Calculated properties

Task: estimate the r²SCAN result for WNiLa3O6S3 (11-20) (space group P63/m) (terminated by half a layer of La over S).
Answer: average surface stress (fxx + fyy)/2 (positive in tension) 0.5 N/m

Task: estimate the r²SCAN result for γ′-NiFe3N (111) (terminated by half a layer of N over Fe3Ni).
Answer: average surface stress (fxx + fyy)/2 (positive in tension) 2.2 N/m

Q: What does r²SCAN give for the (101) surface of Ta2AuAl (space group I4/mmm) (ending in half a plane of Au over Ta)?
A: The average surface stress (fxx + fyy)/2 (positive in tension) is 2.7 N/m.

Task: estimate the r2SCAN+rVV10 result for InBiTe2 (10-14) (space group R-3m) (terminated by InBiTe2 over InBiTe2).
Answer: average surface stress (fxx + fyy)/2 (positive in tension) 0.0 N/m

Q: What does r²SCAN give for LuBa2O4 (101) (space group I4/mmm) (terminated by half a layer of O over Ba)?
A: The average surface stress (fxx + fyy)/2 (positive in tension) is -0.3 N/m.

Task: estimate the r²SCAN result for the (100) surface of CuIr2O6 (space group P42/mnm) (ending in 2 O (out of 3 O) over O (out of 3 O) and CuIr2).
Answer: average surface stress (fxx + fyy)/2 (positive in tension) -1.9 N/m

Q: What does r²SCAN give for Rh3La (0001) (space group R-3m) (terminated by half a layer of Rh over La)?
A: The average surface stress (fxx + fyy)/2 (positive in tension) is 3.0 N/m.

Q: What does r²SCAN give for IrSrP (110) (space group P213) (terminated by half a layer of Sr over IrSrP)?
A: The average surface stress (fxx + fyy)/2 (positive in tension) is 0.6 N/m.

Task: estimate the r²SCAN result for the (103) surface of URh2Ge2 (space group I4/mmm) (ending in Rh over Ge).
Answer: average surface stress (fxx + fyy)/2 (positive in tension) -0.4 N/m

Task: estimate the r²SCAN result for CsK2ScP2O8 (0001) (space group P-3m1) (terminated by half a layer of Cs over O).
Answer: average surface stress (fxx + fyy)/2 (positive in tension) 0.2 N/m

Task: estimate the r²SCAN result for the (100) surface of monoclinic Cr3Se4 (space group C2/m) (ending in Cr over Se).
Answer: average surface stress (fxx + fyy)/2 (positive in tension) 0.2 N/m

Q: What does r²SCAN give for Heusler GaCu2Sc (110) (space group Fm-3m) (terminated by GaCu2Sc over GaCu2Sc)?
A: The average surface stress (fxx + fyy)/2 (positive in tension) is 2.3 N/m.

Q: What does r²SCAN give for RhNdSi3 (100) (space group I4mm) (terminated by RhNdSi3 over RhNdSi3)?
A: The average surface stress (fxx + fyy)/2 (positive in tension) is 2.3 N/m.

Q: What does r²SCAN give for Mg24Er5 (100) (space group I-43m) (terminated by 2 Mg over 2 Er)?
A: The average surface stress (fxx + fyy)/2 (positive in tension) is 0.4 N/m.

Task: estimate the r²SCAN result for the (110) surface of FeNi7 (space group Fm-3m) (ending in half a plane of Ni over FeNi3).
Answer: average surface stress (fxx + fyy)/2 (positive in tension) 2.1 N/m

Task: estimate the r2SCAN+rVV10 result for the (010) surface of Ba2ZnBi2 (space group Ibam) (ending in Ba over Bi).
Answer: average surface stress (fxx + fyy)/2 (positive in tension) 0.4 N/m

Q: What does r²SCAN give for Ag4Mg2ScY (01-18) (space group R-3m) (terminated by Ag4Mg2ScY over Ag4Mg2ScY)?
A: The average surface stress (fxx + fyy)/2 (positive in tension) is 0.8 N/m.

Q: What does r2SCAN+rVV10 give for the (01-1) surface of Sn2H3CPO3Cl2 (space group P-1) (ending in H (out of SnH) over HC (out of HCOCl), Sn, H, O, half a plane of P2O2, OCl (out of HCOCl), Cl, Sn (out of SnH) and SnH)?
A: The average surface stress (fxx + fyy)/2 (positive in tension) is 0.1 N/m.

Task: estimate the r²SCAN result for YB (101) (space group Pnma) (terminated by 2 Y over Y).
Answer: average surface stress (fxx + fyy)/2 (positive in tension) 2.0 N/m

Task: estimate the r²SCAN result for the (011) surface of Ta6Mo5Mn (space group Immm) (ending in half a plane of Mn over Ta).
Answer: average surface stress (fxx + fyy)/2 (positive in tension) 2.3 N/m

Task: estimate the r²SCAN result for InNiLa (10-10) (space group P-62m) (terminated by La over Ni).
Answer: average surface stress (fxx + fyy)/2 (positive in tension) 1.1 N/m

Task: estimate the r²SCAN result for A15 AuZr3 (211) (terminated by Zr over ZrAu).
Answer: average surface stress (fxx + fyy)/2 (positive in tension) 2.0 N/m

Q: What does r2SCAN+rVV10 give for CaAl2Si2-type Mg2BaAs2 (10-10) (space group P-3m1) (terminated by half a layer of Ba over MgAs)?
A: The average surface stress (fxx + fyy)/2 (positive in tension) is -0.2 N/m.

Q: What does r²SCAN give for the (110) surface of coldwellite (Ag2Pd3S) (terminated by half a layer of Pd2S2 over Pd)?
A: The average surface stress (fxx + fyy)/2 (positive in tension) is 2.1 N/m.

Q: What does r2SCAN+rVV10 give for the (100) surface of Zn3Sb2 (space group C2/m) (ending in Zn over ZnSb)?
A: The average surface stress (fxx + fyy)/2 (positive in tension) is -0.1 N/m.

Q: What does r2SCAN+rVV10 give for BiSiTe3 (10-13) (space group P-31m) (terminated by Te over Te, half a layer of Si2Te2, Bi, Te and Te)?
A: The average surface stress (fxx + fyy)/2 (positive in tension) is 0.2 N/m.

Task: estimate the r²SCAN result for Ti2Sr2O5 (101) (space group P4/mmm) (terminated by half a layer of Sr over TiO).
Answer: average surface stress (fxx + fyy)/2 (positive in tension) 0.9 N/m

Q: What does r2SCAN+rVV10 give for the (31-2) surface of BiS2 (space group C2/m) (ending in S over S and S)?
A: The average surface stress (fxx + fyy)/2 (positive in tension) is -0.1 N/m.

Task: estimate the r²SCAN result for Ta3GdO9 (201) (space group C2/m) (terminated by Gd over 2 O).
Answer: average surface stress (fxx + fyy)/2 (positive in tension) 2.1 N/m

Q: What does r²SCAN give for the (001) surface of BaPt(PO4)2 (space group C2/m) (ending in half a plane of Ba over O)?
A: The average surface stress (fxx + fyy)/2 (positive in tension) is -0.4 N/m.

Q: What does r2SCAN+rVV10 give for ordered CdSe0.2S0.8 (11-20) (space group R3m) (terminated by Cd5SeS4 over Cd5SeS4)?
A: The average surface stress (fxx + fyy)/2 (positive in tension) is 0.2 N/m.

Task: estimate the r2SCAN+rVV10 result for C16H12NiO12 (011) (space group P-1) (terminated by O over H and CH).
Answer: average surface stress (fxx + fyy)/2 (positive in tension) 0.3 N/m